crystal	symmetry	theory	result
orthorhombic Pd<sub>5</sub>Mn intermetallic	#65	DFT-r2SCAN	unit cell volume 178.6 Å³; number of formula units Z 2; volume per atom 14.88 Å³
orthorhombic ordered Rb<sub>2</sub>Al<sub>2.5</sub>In<sub>0.5</sub>	#44	DFT-r2SCAN	unit cell volume (20 atoms) 664.9 Å³
La2NbAsO8	I-4m2	AM05	unit cell volume 377.9 Å³; number of atoms in the cell 24
rock-salt yttrium arsenide	-	MACE-MPA-0 (machine-learned potential)	unit cell volume (Z = 4) 199.6 Å³
triclinic Cu<sub>3</sub>Ag<sub>3</sub>O<sub>2</sub> (copper silver oxide)	#1	DFT-r2SCAN	unit cell volume (Z = 1) 104.0 Å³
tetragonal ordered Rb<sub>0.5</sub>K<sub>0.5</sub>ZnF<sub>3</sub>	#123	SevenNet-l3i5 (machine-learned potential)	unit cell volume 143.6 Å³; number of atoms in the cell 10
tetragonal HfTiCu intermetallic	#123	DFT (LDA)	unit cell volume 95.50 Å³; number of atoms in the cell 6
VCo	Pm-3m	MACE-MPA-0 (machine-learned potential)	unit cell volume (2 atoms) 24.02 Å³
rhombohedral Au<sub>8</sub>Sc<sub>7</sub>CrS<sub>16</sub> (gold scandium chromium sulfide)	#166	r2SCANh	unit cell volume (hexagonal axes, Z = 3) 2140 Å³
monoclinic CdS<sub>2</sub>Te<sub>3</sub>Zn<sub>4</sub>	#8	DFT-r2SCAN	unit cell volume 516.6 Å³; number of formula units Z 2
monoclinic Cl<sub>2</sub>F<sub>2</sub>O<sub>2</sub>P<sub>2</sub>	#11	r2SCAN+D4	unit cell volume 310.7 Å³; number of formula units Z 2
orthorhombic C<sub>2</sub>SiZr	#25	MACE-MPA-0 (machine-learned potential)	unit cell volume 48.13 Å³; number of atoms in the cell 4; volume per atom 12.03 Å³
trigonal ordered Mg<sub>0.5</sub>Zn<sub>0.5</sub>S<sub>0.75</sub>Se<sub>0.25</sub>	#156	PET-OMat-S (machine-learned potential)	unit cell volume 180.2 Å³; number of atoms in the cell 8; volume per atom 22.52 Å³
orthorhombic AlGa<sub>3</sub>P<sub>2</sub>Sb<sub>2</sub>	#35	DFT-PBEsol	unit cell volume 386.9 Å³; number of formula units Z 2
La3Au5Si2	P4/mmm	DFT-r2SCAN	unit cell volume 237.4 Å³; number of formula units Z 1
tetragonal Ba<sub>2</sub>Ag<sub>4</sub>SnSb<sub>3</sub> (barium silver tin antimonide)	#115	r2SCAN+rVV10	unit cell volume 266.4 Å³; number of formula units Z 1
trigonal CHfN<sub>2</sub>Ti<sub>2</sub>	#156	PET-OMat-S (machine-learned potential)	unit cell volume 63.49 Å³; number of formula units Z 1
orthorhombic CGe<sub>4</sub>Si<sub>5</sub>	#44	DFT-PBEsol	unit cell volume (Z = 2) 370.1 Å³
tetragonal Y<sub>2</sub>BiO (yttrium bismuth oxide)	#129	DFT-r2SCAN	unit cell volume 178.8 Å³; number of formula units Z 2
monoclinic F<sub>7</sub>H<sub>12</sub>N<sub>3</sub>O<sub>6</sub>Ti<sub>4</sub>	#5	r2SCAN+rVV10	unit cell volume 505.0 Å³; number of atoms in the cell 64; volume per atom 7.890 Å³
RbKCuBr4	I-4m2	PET-OMat-S (machine-learned potential)	unit cell volume 555.2 Å³; number of atoms in the cell 14
monoclinic RuRe<sub>3</sub> intermetallic	#11	PET-OMat-S (machine-learned potential)	unit cell volume 118.3 Å³; number of formula units Z 2
PbCdSSe	R3m	OFR2	unit cell volume (hexagonal axes, 12 atoms) 287.9 Å³
tetragonal BGeLiO<sub>4</sub>	#82	DFT-PBEsol	unit cell volume 140.3 Å³; number of formula units Z 2
trigonal BN<sub>6</sub>Sc<sub>5</sub>	#156	SevenNet-0 (machine-learned potential)	unit cell volume (12 atoms) 160.9 Å³; volume per atom 13.41 Å³
Pb2NbIrO6	Fm-3m	SevenNet-l3i5 (machine-learned potential)	unit cell volume 534.8 Å³; number of formula units Z 4
rhombohedral GeMg<sub>2</sub>MnO<sub>6</sub>	#148	r2SCAN+U	unit cell volume (hexagonal axes, Z = 6) 580.8 Å³
tetragonal AsCu<sub>2</sub>NaSe<sub>4</sub>	#121	DFT-r2SCAN	unit cell volume 377.0 Å³; number of formula units Z 2; volume per atom 23.56 Å³
hexagonal tungsten monohydride	#194	r2SCAN-L	unit cell volume (4 atoms) 35.48 Å³; volume per atom 8.871 Å³
CrB-type strontium monosilicide	#63	DFT-PBE	unit cell volume (8 atoms) 222.2 Å³; volume per atom 27.78 Å³
Al5GaPN2Sb3	Cm	DFT-PBEsol	unit cell volume (Z = 2) 478.7 Å³
hexagonal RaThN<sub>2</sub> (radium thorium nitride)	#194	DFT-r2SCAN	unit cell volume 163.7 Å³; number of atoms in the cell 8